Simulation summary

Sr₂OTe (P4/nmm, no. 129), p-type transport by HSE06 with spin–orbit coupling -> highest power factor normalised by the relaxation time at 300 K 9.1 ×10¹⁰ W/(m K² s), highest power factor normalised by the relaxation time at 600 K 19 ×10¹⁰ W/(m K² s), highest power factor normalised by the relaxation time at 900 K 32 ×10¹⁰ W/(m K² s)
Ca5Te4Se (Immm), holes by HSE06 with spin–orbit coupling -> maximum power factor per unit relaxation time (PF/τ) for Seebeck magnitudes ≥ 100 μV/K at 300 K 4.0 ×10¹⁰ W/(m K² s)
Ba₃In₂O₅Se (P4/mmm, no. 123), electrons in the conduction band by r²SCAN with spin–orbit coupling (remark: The undoped crystal's own electrons and holes change the coefficient by 10 μV/K or more up to 10¹⁸ per cm³ at 900 K, and the second set's often at heavier doping and lower temperature too. Those values hang on the gap, and on giving electrons and holes the same relaxation time. r2SCAN usually makes a gap too narrow. HSE06 gives these bands a gap of 1.31 eV) -> highest power factor normalised by the relaxation time at 300 K 1.9 ×10¹⁰ W/(m K² s), highest power factor normalised by the relaxation time at 600 K 5.3 ×10¹⁰ W/(m K² s), highest power factor normalised by the relaxation time at 900 K 9.6 ×10¹⁰ W/(m K² s)
Al₂CO (aluminum monoxycarbide) (R3̄m, no. 166), p-type transport by r²SCAN with spin–orbit coupling (remark: The undoped crystal's own electrons and holes change the coefficient by 10 μV/K or more up to 10¹⁸ per cm³ at 900 K, and the second set's often at heavier doping and lower temperature too. Those values hang on the gap, and on giving electrons and holes the same relaxation time. r2SCAN usually makes a gap too narrow. HSE06 gives these bands a gap of 1.76 eV) -> highest power factor normalised by the relaxation time at 300 K 13 ×10¹⁰ W/(m K² s), highest power factor normalised by the relaxation time at 600 K 26 ×10¹⁰ W/(m K² s), highest power factor normalised by the relaxation time at 900 K 39 ×10¹⁰ W/(m K² s)
Ba₂GaGeN (P2₁/m, no. 11), p-type transport by r²SCAN with spin–orbit coupling (remark: The undoped crystal's own electrons and holes change the coefficient by 10 μV/K or more up to 10¹⁹ per cm³ at 300 K, up to 10²⁰ at 600 K and up to 10²⁰ at 900 K, and the second set's often at heavier doping and lower temperature too. Those values hang on the gap, and on giving electrons and holes the same relaxation time. r2SCAN usually makes a gap too narrow. HSE06 gives these bands a gap of 0.37 eV) -> highest power factor normalised by the relaxation time at 300 K 14 ×10¹⁰ W/(m K² s), highest power factor normalised by the relaxation time at 600 K 25 ×10¹⁰ W/(m K² s), highest power factor normalised by the relaxation time at 900 K 34 ×10¹⁰ W/(m K² s)
ordered Cd₀.₂Zn₀.₈O (I4̄m2, no. 119), p-type transport by r²SCAN with spin–orbit coupling (remark: The undoped crystal's own electrons and holes change the coefficient by 10 μV/K or more up to 10¹⁸ per cm³ at 600 K and up to 10¹⁹ at 900 K, and the second set's often at heavier doping and lower temperature too. Those values, of which some even have their sign reversed, hang on the gap, and on giving electrons and holes the same relaxation time. r2SCAN usually makes a gap too narrow. HSE06 gives these bands a gap of 1.88 eV) -> highest power factor normalised by the relaxation time at 300 K 16 ×10¹⁰ W/(m K² s), highest power factor normalised by the relaxation time at 600 K 35 ×10¹⁰ W/(m K² s), highest power factor normalised by the relaxation time at 900 K 55 ×10¹⁰ W/(m K² s)
HfNi₃ (R3̄m, no. 166), electrons in the conduction band by HSE06 with spin–orbit coupling -> highest power factor normalised by the relaxation time at 300 K 1.1 ×10¹⁰ W/(m K² s), highest power factor normalised by the relaxation time at 600 K 0.64 ×10¹⁰ W/(m K² s)
IrSbSe (Pca2₁, no. 29), electrons in the conduction band by r²SCAN with spin–orbit coupling (remark: The undoped crystal's own electrons and holes change the coefficient by 10 μV/K or more up to 10¹⁸ per cm³ at 900 K, and the second set's often at heavier doping and lower temperature too. Those values hang on the gap, and on giving electrons and holes the same relaxation time. r2SCAN usually makes a gap too narrow. HSE06 gives these bands a gap of 1.55 eV) -> maximum power factor per unit relaxation time (PF/τ) for Seebeck magnitudes ≥ 100 μV/K at 300 K 3.2 ×10¹⁰ W/(m K² s), maximum power factor per unit relaxation time (PF/τ) for Seebeck magnitudes ≥ 100 μV/K at 600 K 20 ×10¹⁰ W/(m K² s)
Bi2(CO3)3 (I213), holes by r²SCAN with spin–orbit coupling -> highest power factor normalised by the relaxation time at 300 K 14 ×10¹⁰ W/(m K² s), highest power factor normalised by the relaxation time at 600 K 26 ×10¹⁰ W/(m K² s), highest power factor normalised by the relaxation time at 900 K 34 ×10¹⁰ W/(m K² s)
Ca₂Bi₂O₅ (P2₁/c, no. 14), electrons in the conduction band by HSE06 with spin–orbit coupling -> highest power factor normalised by the relaxation time at 300 K 9.7 ×10¹⁰ W/(m K² s), highest power factor normalised by the relaxation time at 600 K 19 ×10¹⁰ W/(m K² s), highest power factor normalised by the relaxation time at 900 K 25 ×10¹⁰ W/(m K² s)
CaMgNiH₄ (P2₁3, no. 198), p-type transport by HSE06 with spin–orbit coupling -> highest power factor normalised by the relaxation time at 300 K 37 ×10¹⁰ W/(m K² s), highest power factor normalised by the relaxation time at 600 K 48 ×10¹⁰ W/(m K² s), highest power factor normalised by the relaxation time at 900 K 51 ×10¹⁰ W/(m K² s)
Cu₃VTeS₃ (R3m, no. 160), p-type transport by HSE06 with spin–orbit coupling -> maximum power factor per unit relaxation time (PF/τ) for Seebeck magnitudes ≥ 100 μV/K at 300 K 2.9 ×10¹⁰ W/(m K² s), maximum power factor per unit relaxation time (PF/τ) for Seebeck magnitudes ≥ 100 μV/K at 600 K 19 ×10¹⁰ W/(m K² s)
K3B6O10Cl (R3m), electrons by r²SCAN with spin–orbit coupling -> highest power factor normalised by the relaxation time at 300 K 3.1 ×10¹⁰ W/(m K² s), highest power factor normalised by the relaxation time at 600 K 8.4 ×10¹⁰ W/(m K² s), highest power factor normalised by the relaxation time at 900 K 15 ×10¹⁰ W/(m K² s)
WO₃ (tungsten(VI) oxide) (Pm3̄m, no. 221), electrons in the conduction band by r²SCAN with spin–orbit coupling (remark: The undoped crystal's own electrons and holes change the coefficient by 10 μV/K or more up to 10¹⁹ per cm³ at 900 K, and the second set's often at heavier doping and lower temperature too. Those values hang on the gap, and on giving electrons and holes the same relaxation time. r2SCAN usually makes a gap too narrow. HSE06 gives these bands a gap of 1.51 eV) -> highest power factor normalised by the relaxation time at 300 K 23 ×10¹⁰ W/(m K² s), highest power factor normalised by the relaxation time at 600 K 61 ×10¹⁰ W/(m K² s), highest power factor normalised by the relaxation time at 900 K 98 ×10¹⁰ W/(m K² s)
Ca₅Si₃ (I4/mcm, no. 140), electrons in the conduction band by HSE06 with spin–orbit coupling -> highest power factor normalised by the relaxation time at 300 K 2.1 ×10¹⁰ W/(m K² s), highest power factor normalised by the relaxation time at 600 K 7.7 ×10¹⁰ W/(m K² s), highest power factor normalised by the relaxation time at 900 K 14 ×10¹⁰ W/(m K² s)
α-tin (Fd3̄m, no. 227), p-type transport by HSE06 with spin–orbit coupling -> highest power factor normalised by the relaxation time at 300 K 4.1 ×10¹⁰ W/(m K² s), highest power factor normalised by the relaxation time at 600 K 14 ×10¹⁰ W/(m K² s), highest power factor normalised by the relaxation time at 900 K 28 ×10¹⁰ W/(m K² s)
double perovskite Ba₂YBiO₆, electrons in the conduction band by r²SCAN with spin–orbit coupling -> highest power factor normalised by the relaxation time at 300 K 11 ×10¹⁰ W/(m K² s), highest power factor normalised by the relaxation time at 600 K 29 ×10¹⁰ W/(m K² s), highest power factor normalised by the relaxation time at 900 K 48 ×10¹⁰ W/(m K² s)
TeSe₂O₆ (P2₁/c, no. 14), electrons in the conduction band by r²SCAN with spin–orbit coupling -> highest power factor normalised by the relaxation time at 300 K 7.6 ×10¹⁰ W/(m K² s), highest power factor normalised by the relaxation time at 600 K 21 ×10¹⁰ W/(m K² s), highest power factor normalised by the relaxation time at 900 K 31 ×10¹⁰ W/(m K² s)
AgMg₂InSe₄ (I4̄2m, no. 121), p-type transport by r²SCAN with spin–orbit coupling -> highest power factor normalised by the relaxation time at 300 K 14 ×10¹⁰ W/(m K² s), highest power factor normalised by the relaxation time at 600 K 36 ×10¹⁰ W/(m K² s), highest power factor normalised by the relaxation time at 900 K 46 ×10¹⁰ W/(m K² s)
ordered Mg₀.₇₅Zn₀.₂₅O (Cm, no. 8), p-type transport by r²SCAN with spin–orbit coupling -> highest power factor normalised by the relaxation time at 300 K 22 ×10¹⁰ W/(m K² s), highest power factor normalised by the relaxation time at 600 K 38 ×10¹⁰ W/(m K² s), highest power factor normalised by the relaxation time at 900 K 46 ×10¹⁰ W/(m K² s)
ordered LaSe₁.₇₅S₀.₂₅ (P1, no. 1), electrons in the conduction band by r²SCAN with spin–orbit coupling (remark: The undoped crystal's own electrons and holes change the coefficient by 10 μV/K or more up to 10¹⁹ per cm³ at 600 K and up to 10¹⁹ at 900 K, and the second set's often at heavier doping and lower temperature too. Those values, of which some even have their sign reversed, hang on the gap, and on giving electrons and holes the same relaxation time. r2SCAN usually makes a gap too narrow) -> highest power factor normalised by the relaxation time at 300 K 2.8 ×10¹⁰ W/(m K² s), highest power factor normalised by the relaxation time at 600 K 7.7 ×10¹⁰ W/(m K² s), highest power factor normalised by the relaxation time at 900 K 13 ×10¹⁰ W/(m K² s)
Na₃Bi (sodium bismuthide) (Fm3̄m, no. 225), electrons in the conduction band by HSE06 with spin–orbit coupling -> maximum power factor per unit relaxation time (PF/τ) for Seebeck magnitudes ≥ 100 μV/K at 600 K 13 ×10¹⁰ W/(m K² s)
AgPSe (Pnma, no. 62), p-type transport by HSE06 with spin–orbit coupling -> maximum power factor per unit relaxation time (PF/τ) for Seebeck magnitudes ≥ 100 μV/K at 300 K 4.2 ×10¹⁰ W/(m K² s)
RbBe₂(BO₃)F₂ (rubidium beryllium fluoroborate) (R32, no. 155), p-type transport by r²SCAN with spin–orbit coupling -> highest power factor normalised by the relaxation time at 300 K 14 ×10¹⁰ W/(m K² s), highest power factor normalised by the relaxation time at 600 K 22 ×10¹⁰ W/(m K² s), highest power factor normalised by the relaxation time at 900 K 25 ×10¹⁰ W/(m K² s)
CuGa₃As₂Se₂ (P4̄m2, no. 115), electrons in the conduction band by HSE06 with spin–orbit coupling -> maximum power factor per unit relaxation time (PF/τ) for Seebeck magnitudes ≥ 100 μV/K at 300 K 1.1 ×10¹⁰ W/(m K² s), maximum power factor per unit relaxation time (PF/τ) for Seebeck magnitudes ≥ 100 μV/K at 600 K 3.7 ×10¹⁰ W/(m K² s)
Ba₂SeO₅ (I4mm, no. 107), p-type transport by r²SCAN with spin–orbit coupling (remark: The holes are so heavy that they may hop rather than move in bands, which the calculation assumes) -> highest power factor normalised by the relaxation time at 300 K 9.2 ×10¹⁰ W/(m K² s), highest power factor normalised by the relaxation time at 600 K 12 ×10¹⁰ W/(m K² s), highest power factor normalised by the relaxation time at 900 K 10 ×10¹⁰ W/(m K² s)
AlF3 (P4/mbm), electrons by r²SCAN with spin–orbit coupling -> highest power factor normalised by the relaxation time at 300 K 3.1 ×10¹⁰ W/(m K² s), highest power factor normalised by the relaxation time at 600 K 9.4 ×10¹⁰ W/(m K² s)
CsNaSe (P4/nmm, no. 129), p-type transport by r²SCAN with spin–orbit coupling -> highest power factor normalised by the relaxation time at 300 K 3.7 ×10¹⁰ W/(m K² s), highest power factor normalised by the relaxation time at 600 K 11 ×10¹⁰ W/(m K² s), highest power factor normalised by the relaxation time at 900 K 18 ×10¹⁰ W/(m K² s)
CrN₂ (chromium dinitride) (P6̄m2, no. 187), electrons in the conduction band by r²SCAN with spin–orbit coupling (remark: The undoped crystal's own electrons and holes change the coefficient by 10 μV/K or more up to 10¹⁸ per cm³ at 600 K and up to 10²⁰ at 900 K, and the second set's often at heavier doping and lower temperature too. Those values, of which some even have their sign reversed, hang on the gap, and on giving electrons and holes the same relaxation time. r2SCAN usually makes a gap too narrow. HSE06 gives these bands a gap of 0.47 eV) -> highest power factor normalised by the relaxation time at 300 K 9.0 ×10¹⁰ W/(m K² s), highest power factor normalised by the relaxation time at 600 K 37 ×10¹⁰ W/(m K² s), highest power factor normalised by the relaxation time at 900 K 72 ×10¹⁰ W/(m K² s)
Y₂Ti₂O₅Se₂ (I4/mmm, no. 139), electrons in the conduction band by r²SCAN with spin–orbit coupling (remark: The undoped crystal's own electrons and holes change the coefficient by 10 μV/K or more up to 10¹⁹ per cm³ at 600 K and up to 10²⁰ at 900 K, and the second set's often at heavier doping and lower temperature too. Those values hang on the gap, and on giving electrons and holes the same relaxation time. r2SCAN usually makes a gap too narrow. HSE06 gives these bands a gap of 1.13 eV) -> highest power factor normalised by the relaxation time at 300 K 9.2 ×10¹⁰ W/(m K² s), highest power factor normalised by the relaxation time at 600 K 18 ×10¹⁰ W/(m K² s), highest power factor normalised by the relaxation time at 900 K 25 ×10¹⁰ W/(m K² s)
Ba₂Zn₂O₂TeSe (P3m1, no. 156), p-type transport by r²SCAN with spin–orbit coupling -> maximum power factor per unit relaxation time (PF/τ) for Seebeck magnitudes ≥ 100 μV/K at 900 K 9.4 ×10¹⁰ W/(m K² s)
K₂CdCr₂O₈·2H₂O (P1̄, no. 2), electrons in the conduction band by r²SCAN with spin–orbit coupling -> highest power factor normalised by the relaxation time at 300 K 8.6 ×10¹⁰ W/(m K² s), highest power factor normalised by the relaxation time at 600 K 9.5 ×10¹⁰ W/(m K² s), highest power factor normalised by the relaxation time at 900 K 8.8 ×10¹⁰ W/(m K² s)